DFT results

tetragonal Zn₅S₂SeTe₂ in I-4m2
functional: PET-OMat-S+D3(BJ) (machine-learned potential)
conventional cell volume (20 atoms): 468.1 Å³

monoclinic Li₂CeYSe₄ in P2/m
functional: DFT (r2SCAN)
conventional cell volume: 194.7 Å³
number of formula units Z: 1

rhombohedral InAl₄AsSb₄ in R3m
functional: DFT (r2SCAN)
conventional cell volume (hexagonal axes): 875.3 Å³
number of formula units Z: 3

HoPdGa2 in Cmcm
functional: DFT (r2SCAN)
conventional cell volume (16 atoms): 288.8 Å³
volume per atom: 18.05 Å³

trigonal MgCeNi₂P₂ in P-3m1
functional: hybrid DFT (HSE06)
conventional cell volume (6 atoms): 90.97 Å³
volume per atom: 15.16 Å³

tetragonal BeCdGe₂As₄ in I-4
functional: DFT (PBEsol)
conventional cell volume (Z = 2): 356.0 Å³
volume per atom: 22.25 Å³

rhombohedral CsNa₂BiBr₆ in R3
functional: DFT (r2SCAN)
conventional cell volume (hexagonal axes): 1065 Å³
number of formula units Z: 3

orthorhombic BaPbZr₂O₆ in Amm2
functional: DFT (PBE)
conventional cell volume (20 atoms): 301.7 Å³

orthorhombic IrAlO₄ in Cmmm
functional: rSCAN
conventional cell volume: 118.2 Å³
number of formula units Z: 2

Ac2PdHg in Fm-3m
functional: DFT (r2SCAN)
conventional cell volume (Z = 4): 482.4 Å³

trigonal Ga₅Al₃Se₆S₂ in P3m1
functional: PBE+D3(BJ)
conventional cell volume: 381.3 Å³
number of formula units Z: 1
volume per atom: 23.83 Å³

BSb in R-3m
functional: DFT (PBEsol)
conventional cell volume (hexagonal axes): 218.5 Å³
number of formula units Z: 6
volume per atom: 18.21 Å³